First-principles data

Within r2SCAN meta-GGA, Zn4Be3Si3O12S (P-43n) (remark: without LO-TO splitting) is found to have an ω_max(Γ) of 1013 cm⁻¹.

Within r2SCAN+rVV10, trigonal HfSnSe₃Te (P3m1) (remark: without LO-TO splitting) is found to have an ω_max(Γ) of 253 cm⁻¹.

Within rVV10, monoclinic TiPt₂S₂Se₄ (Cm) (remark: without LO-TO splitting) is found to have an ω_max(Γ) of 375 cm⁻¹.

TiRhBi (F-43m) was studied in r2SCAN meta-GGA (remark: without LO-TO splitting), where its ω_max(Γ) equals 208 cm⁻¹.

hexagonal MgAuAs (P6₃mc) was studied in DFT (PBEsol) (remark: without LO-TO splitting), where its ω_max(Γ) equals 217 cm⁻¹.

Within r2SCAN meta-GGA, rhombohedral Ag₂SnGeBr₆ (R3) (uniaxial [0001] strain of -3%) (remark: without LO-TO splitting) is found to have an ω_max(Γ) of 201 cm⁻¹.

Within r2SCAN meta-GGA, HfGe3O8 (Cmmm) (remark: without LO-TO splitting) is found to have an ω_max(Γ) of 856 cm⁻¹.

Within r2SCAN meta-GGA, orthorhombic BaAg₆O₄ (Pnna) (remark: without LO-TO splitting) is found to have an ω_max(Γ) of 536 cm⁻¹.

tetragonal YNbO₄ (uniaxial [001] strain of -0.75%) was studied in r2SCAN+D3(BJ) (remark: without LO-TO splitting), where its ω_max(Γ) equals 803 cm⁻¹. In experiments on unstrained YNbO4 (M fergusonite (monoclinic), C2/c), the highest zone-centre phonon is 832 cm⁻¹ (Raman-active modes only, Raman spectroscopy).

trigonal BaSrSc₄O₈ (P-31m) was studied in rigid-ion Morse (force field) (remark: without LO-TO splitting), where its ω_max(Γ) equals 920 cm⁻¹.

orthorhombic Al₅N₂As₃ (Imm2) (lattice fixed to that of Ga₅N₂As₃) was studied in r2SCAN meta-GGA (remark: without LO-TO splitting), where its ω_max(Γ) equals 671 cm⁻¹.

Within HSE06 hybrid DFT, tetragonal AgBiOSe (P4/nmm) ((110) in-plane biaxial strain of +3%, no out-of-plane cell relaxation) (remark: without LO-TO splitting) is found to have an ω_max(Γ) of 400 cm⁻¹.

ScFe6Ge4 (R-3m) was studied in r2SCAN meta-GGA (remark: without LO-TO splitting), where its ω_max(Γ) equals 327 cm⁻¹.

tetragonal V₂Pd₃ (I4/mmm) was studied in r2SCAN meta-GGA (remark: without LO-TO splitting), where its ω_max(Γ) equals 280 cm⁻¹.

Within EAM (force field), tetragonal W₅TaAl₂ (P-4m2) (remark: without LO-TO splitting) is found to have an ω_max(Γ) of 286 cm⁻¹.

Au2Cu2Sn (I4mm) was studied in DFT (PBEsol) (remark: without LO-TO splitting), where its ω_max(Γ) equals 161 cm⁻¹.